First-principles data

compound & symmetry & functional & wire-grid polarizer extinction ratio at 365 nm [dB] & pass-axis transmittance of the wire grid at 365 nm [%] \\
\hline
NaCl-type gadolinium monobismuthide & - & Meep, on r2SCAN & 28.2 & 65 \\
RhSbAs & P21/c & Meep, on r2SCAN+rVV10 with the gap of HSE06 & 48.2 & 59 \\